First-principles data

| Formula | Space group | System | Functional | Result |
|---|---|---|---|---|
| orthorhombic TbMnO3 | - | - | r²SCAN+U | rms vibrational amplitude of O in the a direction at 298 K 0.078 Å; square root of the b-axis mean-square displacement of O at 298 K 0.074 Å; root mean square atomic displacement (O, ∥ c, 298 K) 0.073 Å |
| Ti4Zn intermetallic | I4/mmm | (100)-plane biaxial strain: +2.4%, cell clamped out of plane | r2SCAN | computed energy gap 0.00 eV |
| Ba4MgIn2 intermetallic | R-3m | - | r2SCAN | N(E_F) 1.00 per eV per atom |
| Sr3Si0.75Ge0.25O | Pnma | random mixed crystal | r²SCAN+rVV10 | mixing energy 0.0 meV/atom; interaction parameter Ω 0.000 eV per shared site; density 4.17 g/cc; deviation from Vegard's law, (V − V_Vegard)/V_Vegard 0.0 % |